Pb2SiGe2 (R3m)
functional: PET-OMat-S (machine-learned potential)
unit-cell volume (hexagonal axes): 887.5 Å³
number of formula units Z: 6

BeZnCd4Se6 (Cm)
functional: HSE12s+SOC
unit-cell volume (24 atoms): 611.7 Å³

Ca3Ni2Ge2Se3 (I4/mmm)
functional: r2SCAN+rVV10
unit-cell volume (20 atoms): 427.6 Å³
volume per atom: 21.38 Å³

TaMoIrRh (Pmmm)
functional: r2SCAN+rVV10
unit-cell volume: 60.08 Å³
number of formula units Z: 1